Computed values

According to DFT-HSE06, NaLiLaYTe₄ (P2/m, #10) (remark: doubtful: it includes the strain energy of another functional's geometry) has a ΔH_mix relative to Li₂LaYTe₄ (P2/m) and Na₂LaYTe₄ (P2/m) of -1.148 meV/atom.